| compound | space group | theory | result |
|---|---|---|---|
| Cu3Rh3S8 | #166 | DFT (r2SCAN) | average net Bader charge per Cu atom 0.67 e; average net Bader charge per Rh atom 0.65 e; average net Bader charge per S atom -0.49 e |
| Ti2MoRu | #123 | DFT (r2SCAN) | average net Bader charge per Ti atom 1.24 e; average net Bader charge per Mo atom -0.87 e; average net Bader charge per Ru atom -1.61 e |
| MgAu2Ga2 | #194 | DFT (r2SCAN) | average net Bader charge per Mg atom 1.61 e; average net Bader charge per Au atom -1.33 e; average net Bader charge per Ga atom 0.52 e |
| CaPdAl9 | #194 | DFT (r2SCAN) | average net Bader charge per Ca atom 1.39 e; average net Bader charge per Pd atom -4.10 e; average net Bader charge per Al atom 0.30 e |
| Sr5Ge7 | #189 | DFT (r2SCAN) | average net Bader charge per Sr atom 1.34 e; average net Bader charge per Ge atom -0.95 e |
| TiRhIr6 | #225 | DFT (r2SCAN) | average net Bader charge per Ti atom 1.64 e; average net Bader charge per Rh atom 0.17 e; average net Bader charge per Ir atom -0.30 e |
| Zr2Pd2Ga3 | #12 | DFT (r2SCAN) | average net Bader charge per Zr atom 1.57 e; average net Bader charge per Pd atom -1.28 e; average net Bader charge per Ga atom -0.19 e |
| AgSnIrS3 | #63 | DFT (r2SCAN) | average net Bader charge per Ag atom 0.18 e; average net Bader charge per Sn atom 1.05 e; average net Bader charge per Ir atom 0.64 e; average net Bader charge per S atom -0.62 e |
| C14H13N3O6 | #4 | r2SCAN+rVV10 | average net Bader charge per C atom 0.18 e; average net Bader charge per H atom 0.19 e; average net Bader charge per O atom -0.74 e; average net Bader charge per N atom -0.15 e |
| Sc3Pd2Ga4 | #12 | DFT (r2SCAN) | average net Bader charge per Sc atom 1.54 e; average net Bader charge per Pd atom -1.36 e; average net Bader charge per Ga atom -0.48 e |
| Sr3GaSb3 | #64 | r2SCAN+rVV10 | average net Bader charge per Sr atom 1.42 e; average net Bader charge per Ga atom 0.12 e; average net Bader charge per Sb atom -1.46 e |
| YAu4Si2 | #65 | DFT (r2SCAN) | average net Bader charge per Y atom 1.84 e; average net Bader charge per Au atom -0.69 e; average net Bader charge per Si atom 0.46 e |